First-principles data

When MgZr2N (space group R3m) is calculated with r2SCAN meta-GGA (remark: metallic, and in good metals electrons carry most of the heat), the electronic thermal conductivity LσT at 300 K (Wiedemann–Franz) is 23 W/m-K, the Pugh ratio (K/G) is 1.69, the P-wave velocity VP is 6.07 km/s, the shear-wave speed cs is 3.49 km/s, the average elastic wave velocity vm is 3.88 km/s, the θ_Debye is 439 K and the minimum lattice contribution to the thermal conductivity is 1.1 W/m-K.
When TaCu2 intermetallic (space group P6/mmm) is calculated with r2SCAN meta-GGA (remark: metallic, and in good metals electrons carry most of the heat), the electronic thermal conductivity LσT at 300 K (Wiedemann–Franz) is 60 W/m-K, the Pugh ratio (K/G) is 2.18, the P-wave velocity VP is 4.95 km/s, the shear-wave speed cs is 2.64 km/s, the average elastic wave velocity vm is 2.95 km/s, the θ_Debye is 369 K and the minimum lattice contribution to the thermal conductivity is 1.0 W/m-K.
When Zr2GaGe3 (space group Amm2) is calculated with r2SCAN meta-GGA (remark: metallic, and in good metals electrons carry most of the heat), the electronic thermal conductivity LσT at 300 K (Wiedemann–Franz) is 35 W/m-K, the Pugh ratio (K/G) is 1.42, the P-wave velocity VP is 5.61 km/s, the shear-wave speed cs is 3.38 km/s, the average elastic wave velocity vm is 3.74 km/s, the θ_Debye is 424 K and the minimum lattice contribution to the thermal conductivity is 1.0 W/m-K.
We ran r2SCAN meta-GGA on Sr6RhPt intermetallic (space group P-31c) (remark: metallic, and in good metals electrons carry most of the heat) and found that its electronic thermal conductivity LσT at 300 K (Wiedemann–Franz) is 19 W/m-K, its Pugh ratio (K/G) is 1.72, its P-wave velocity VP is 2.99 km/s, its shear-wave speed cs is 1.71 km/s, its average elastic wave velocity vm is 1.90 km/s, its θ_Debye is 163 K and its minimum lattice contribution to the thermal conductivity is 0.30 W/m-K.